Calculated properties

| Crystal | Symmetry | Functional | Remark | Result |
|---|---|---|---|---|
| V5C4 | C2/m | DFT-r2SCAN | - | unit cell volume (18 atoms) 175.7 Å³ |
| Al4W5 | I4/mmm | DFT-r2SCAN | - | unit cell volume (18 atoms) 279.1 Å³ |
| PtTe | P63/mmc, No. 194 | DFT-PBEsol | - | unit cell volume (4 atoms) 85.61 Å³ |
| Y2FeGa6 | Fm-3m, No. 225 | DFT-HSE06 | doubtful | unit cell volume 664.4 Å³; number of formula units Z 4 |
| C8H8Br4 | P21/c | rVV10 | - | unit cell volume 519.0 Å³; number of atoms in the cell 40 |
| lead zirconate (PbZrO3) | Pnma, No. 62 | PET-OMat-S+D3(BJ) (machine-learned potential) | - | unit cell volume (20 atoms) 283.2 Å³ |
| RuGe | Pm-3m, No. 221 | CHGNet 0.3.0 (machine-learned potential) | - | unit cell volume 28.35 Å³; number of formula units Z 1 |
| Na7Sr8Mn8CuH48 | Imm2 | DFT-HSE06 | - | unit cell volume 1632 Å³; number of formula units Z 2; volume per atom 11.33 Å³ |
| Y8SnBi5 | I-4, No. 82 | r2SCAN+rVV10 | - | unit cell volume (28 atoms) 815.9 Å³ |
| MgTiGeO5 | Amm2 | PET-OMat-S (machine-learned potential) | - | unit cell volume (32 atoms) 365.3 Å³; volume per atom 11.42 Å³ |
| Ba3W2O9 | R-3c, No. 167 | DFT (LDA) | - | unit cell volume (hexagonal axes, Z = 6) 1181 Å³; volume per atom 14.05 Å³ |
| ZnMoO3 | R-3 | DFT-PBEsol | - | unit cell volume (hexagonal axes) 317.1 Å³; number of atoms in the cell 30 |
| VNi6Ir2 | C2/m, No. 12 | DFT-r2SCAN | - | unit cell volume (Z = 2) 209.9 Å³ |
| NaLiCu2O4 | P2/m, No. 10 | r2SCAN+U | - | unit cell volume (8 atoms) 82.56 Å³ |
| In3B5N6As2 | Pmm2 | r2SCAN+D3(BJ) | doubtful: it relaxed to a cell whose proportions differ from the given one's by over 8% | unit cell volume (16 atoms) 248.5 Å³; volume per atom 15.53 Å³ |
| MgZn5O6 | Cm | DFT-PBE | - | unit cell volume 295.3 Å³; number of atoms in the cell 24 |
| Ta5NbN3 | Cm, No. 8 | DFT-PBE | - | unit cell volume (18 atoms) 242.7 Å³ |
| Y4Pd12Al | Im-3m, No. 229 | DFT-r2SCAN | - | unit cell volume 588.9 Å³; number of atoms in the cell 34 |
| Ti3Cu | P4/mmm, No. 123 | DFT-HSE06 | - | unit cell volume (Z = 1) 63.21 Å³ |
| Tl6PSbO6 | Cm, No. 8 | DFT-PBE | - | unit cell volume 701.3 Å³; number of atoms in the cell 28; volume per atom 25.05 Å³ |
| YbCuAs | P-62m | DFT-r2SCAN | - | unit cell volume 164.3 Å³; number of formula units Z 3 |
| Sr3GeSe3S | R3m, No. 160 | r2SCAN+rVV10 | - | unit cell volume (hexagonal axes, Z = 3) 689.0 Å³ |
| SrCuP | P63/mmc, No. 194 | r2SCAN-L | - | unit cell volume 124.1 Å³; number of atoms in the cell 6 |
| La5YSb6 | C2/m, No. 12 | DFT-r2SCAN | - | unit cell volume (24 atoms) 825.5 Å³ |